Simulation summary

According to r2SCAN + spin-orbit coupling, CaMg14ZnO16 in P4/mmm has a magnitude of the valence-band spin splitting of 0.00 meV, a valence-band spin-splitting coefficient α of 0.00 eV Å, a spin splitting ΔCB of 0.00 meV and a CB spin-splitting coefficient α of 0.00 eV Å.
At the r2SCAN + spin-orbit coupling level, Zn3WN4 in I-42m, no. 121 shows a magnitude of the valence-band spin splitting of 49 meV, a spin splitting ΔCB of 12 meV and a CB spin-splitting coefficient α of 0.31 eV Å.
According to r2SCAN + spin-orbit coupling, Ba2BiAlO6 in Fm-3m has a magnitude of the valence-band spin splitting of 0.00 meV, a valence-band spin-splitting coefficient α of 0.00 eV Å, a spin splitting ΔCB of 0.00 meV and a CB spin-splitting coefficient α of 0.00 eV Å.
According to r2SCAN + spin-orbit coupling, InGa2Cl7 in Pna21, no. 33 has a magnitude of the valence-band spin splitting of 0.00 meV and a spin splitting ΔCB of 25 meV.